DFT results

When Zr3Tc2Cu (P4/mmm) is calculated with DFT (r2SCAN), the ΔE_hull is 0.0 meV per atom, the E_coh is 5.94 eV/atom, the N(EF) is 0.73 per eV per atom, the band-structure Sommerfeld coefficient γ_band is 10.32 mJ/(mol K²) and the D_calc is 8.38 g cm⁻³.
We ran a learned potential, harmonic, at constant volume, without any electrons' part, on a structure that the potential relaxed and DFT didn't on Sc₃N (R3̄m) and found that its constant-volume heat capacity CV at 298 K (MLIP, harmonic approximation) is 84.4 J/(mol K).
When PdPtTe₃ (R3̄m) is calculated with r2SCAN+rVV10, harmonic, the highest phonon frequency calculated with r2SCAN is 204 cm^-1, the vibrational entropy S_vib at 298 K (r2SCAN) is 200.0 J/(mol K), the softest unstable phonon frequency calculated with the r2SCAN functional (negative, or 0 if there is none) is 0 cm^-1, the r2SCAN rms vibrational amplitude of Te per Cartesian direction at 0 K is 0.0362 Å, the average vibrational frequency of Te (r2SCAN) is 121 cm^-1 and the tellurium mean force constant ⟨F⟩ calculated with r2SCAN is 123 N/m.
When amorphous Si77Al13La10 oxide is calculated with r2SCAN+rVV10 (remark: a learned potential made the glass; the cells have voids), the vibrational contribution to the entropy at room temperature is 1.82 k_B per atom and the ZPE is 98.6 meV per atom.
When Co2Pt2PdNi (P4mm) is calculated with PBEsol+DMFT, the γ is 108.84 mJ/(mol K²).
When CdNiSnSe₄ (I4̄) (on the lattice of CdZnSnSe4) is calculated with PBEsol+DMFT, the γ is 45.654 mJ/(mol K²).
We ran DFT (r2SCAN) on HfTiN₂ (P4/mmm) and found that its constant-volume heat capacity at 50 K is 11.6 J/(mol K), its constant-volume heat capacity at 100 K is 33.2 J/(mol K), its constant-volume heat capacity at 200 K is 62.0 J/(mol K), its constant-volume heat capacity at 298 K is 77.6 J/(mol K), its constant-volume heat capacity at 600 K is 93.2 J/(mol K) and its constant-volume heat capacity at 1000 K is 97.2 J/(mol K).
When SrTl (Pm-3m) is calculated with DFT (r2SCAN), the ΔE_hull is 0.0 meV per atom, the E_coh is 2.46 eV/atom, the N(EF) is 0.52 per eV per atom, the band-structure Sommerfeld coefficient γ_band is 2.46 mJ/(mol K²), the D_calc is 7.22 g cm⁻³ and the formation energy per atom including spin-orbit coupling is -0.574 eV/atom.
When SrTiPt₂Zn (I4̄m2) is calculated with DFT (r2SCAN), the ΔE_hull is 69 meV per atom, the E_coh is 4.66 eV/atom, the N(EF) is 0.88 per eV per atom, the band-structure Sommerfeld coefficient γ_band is 10.40 mJ/(mol K²), the D_calc is 9.76 g cm⁻³ and the formation energy per atom including spin-orbit coupling is -0.787 eV/atom.
When HoMn₁₂ (I4̄m2) is calculated with DFT (r2SCAN), the ΔE_hull is 14 meV per atom, the N(EF) is 0.35 per eV per atom, the band-structure Sommerfeld coefficient γ_band is 10.7 mJ/(mol K²), the D_calc is 6.65 g cm⁻³ and the net moment of the non-4f electrons is 0.00 μB per formula unit.
When Pt₃InB (R3̄m) is calculated with DFT (r2SCAN), the ΔE_hull is 0.0 meV per atom, the E_coh is 5.57 eV/atom, the N(EF) is 0.25 per eV per atom, the band-structure Sommerfeld coefficient γ_band is 2.95 mJ/(mol K²), the D_calc is 14.72 g cm⁻³ and the formation energy per atom including spin-orbit coupling is -0.406 eV/atom.
We ran PBEsol+DMFT on Ti₂FeCo (P4/mmm) (on the lattice of Ti2FeIr) and found that its γ is 15.832 mJ/(mol K²).
We ran PBEsol+DMFT on NiGa2Se4 (I-42m) and found that its γ is 24.521 mJ/(mol K²).
When LaNiAs₂ (P4/nmm) (+1% biaxial strain in the (001) plane) is calculated with PBEsol+DMFT, the γ is 7.688 mJ/(mol K²).
We ran DFT (r2SCAN) on Y2Pd3ZnGa4 (P-4m2) and found that its ΔE_hull is 47 meV per atom, its E_coh is 4.09 eV/atom, its N(EF) is 0.55 per eV per atom, its band-structure Sommerfeld coefficient γ_band is 12.9 mJ/(mol K²) and its D_calc is 7.64 g cm⁻³.
We ran DFT (r2SCAN) on Sc₄Pd₂Ga₅ (P2/m) and found that its ΔE_hull is 121 meV per atom, its E_coh is 4.19 eV/atom, its N(EF) is 0.51 per eV per atom, its band-structure Sommerfeld coefficient γ_band is 13.3 mJ/(mol K²) and its D_calc is 6.17 g cm⁻³.
We ran PBEsol+DMFT on NbCo₂B₂ (Fmmm) and found that its γ is 8.810 mJ/(mol K²).
We ran PBEsol+DMFT on V₃S₂Te₄ (P3m1) and found that its γ is 51.345 mJ/(mol K²).
We ran DFT (r2SCAN) on Mg3Ni2RhIn3 (P-62m) and found that its ΔE_hull is 106 meV per atom, its E_coh is 3.22 eV/atom, its N(EF) is 0.45 per eV per atom, its band-structure Sommerfeld coefficient γ_band is 9.54 mJ/(mol K²) and its D_calc is 6.92 g cm⁻³.
We ran DFT (r2SCAN) on HfCoNiSi₂ (I4̄m2) and found that its ΔE_hull is 18 meV per atom, its E_coh is 5.75 eV/atom, its N(EF) is 0.34 per eV per atom, its band-structure Sommerfeld coefficient γ_band is 3.95 mJ/(mol K²), its D_calc is 8.78 g cm⁻³ and its formation energy per atom including spin-orbit coupling is -0.728 eV/atom.
We ran DFT (r2SCAN) on TaNb₆Rh₂ (C2/m) and found that its ΔE_hull is 63 meV per atom, its E_coh is 6.61 eV/atom, its N(EF) is 0.72 per eV per atom, its band-structure Sommerfeld coefficient γ_band is 15.30 mJ/(mol K²), its D_calc is 10.24 g cm⁻³ and its formation energy per atom including spin-orbit coupling is -0.231 eV/atom.
We ran DFT (r2SCAN) on WMn₂Ni₉ (P4/mmm) and found that its ΔE_hull is 18 meV per atom, its E_coh is 4.83 eV/atom, its N(EF) is 0.55 per eV per atom, its band-structure Sommerfeld coefficient γ_band is 15.5 mJ/(mol K²), its D_calc is 10 g cm⁻³ and its formation energy per atom including spin-orbit coupling is -0.138 eV/atom.
We ran PBEsol+DMFT on TiCoCuAl (Pmm2) and found that its γ is 9.532 mJ/(mol K²).
We ran r2SCAN, quasi-harmonic to first order, at constant pressure, with the electrons' part, if any on Na₃Li₃Fe₂F₁₂ fluoride garnet and found that its CP (r²SCAN, T = 300 K) is 432 J/(mol K).